First-principles data

[r²SCAN] Na2MgThS4 in P2/m: cell volume = 180.5 Å³, number of atoms in the cell = 8, volume per atom = 22.56 Å³
[r2SCAN+rVV10] Hf4TaReTe4 in Cmmm: cell volume (20 atoms) = 464.0 Å³
[PET-MAD-S 1.6 (machine-learned potential)] Y₂Zn₂Al in P4/mbm: cell volume = 216.1 Å³, number of atoms in the cell = 10
[MACE-MPA-0 (machine-learned potential)] HgZnSSe in P3m1: cell volume = 403.0 Å³, number of formula units Z = 4, volume per atom = 25.19 Å³
[PET-OMat-S (machine-learned potential)] NbPS in Immm: cell volume = 197.6 Å³, number of formula units Z = 4
[PET-OMAD-S (machine-learned potential)] AgCuSb in I4/mmm: cell volume (Z = 4) = 217.5 Å³
[PBEsol] NbCrMo in Imma: cell volume = 181.7 Å³, number of atoms in the cell = 12
[r²SCAN] LaCuOSe in P4/nmm: cell volume = 144.9 Å³, number of formula units Z = 2
[r²SCAN] YCo₃Ni₂ in Cmmm: cell volume = 163.7 Å³, number of atoms in the cell = 12
[r²SCAN] V(PO4)F in C2/c: cell volume = 323.7 Å³, number of formula units Z = 4, volume per atom = 11.56 Å³
[SOGGA] Pd₂Co₂Ni₂Si₂Ge in Pm: cell volume = 107.7 Å³, number of formula units Z = 1
[PBEsol] FeTaO₄ (iron(III) tantalate) in F222: cell volume (Z = 4) = 292.8 Å³, volume per atom = 12.20 Å³